| crystal | symmetry | method | total spin moment per formula unit [μB] |
|---|---|---|---|
| BaCeN2 | R-3m | DFT-r2SCAN | 0.00 |
| Fr2CsAu3Bi2 | R-3m | DFT-r2SCAN | 0.00 |
| TaReO6 | R3 | DFT-r2SCAN | 0.00 |
| LiW4O8 | P-4 | DFT-r2SCAN | 0.00 |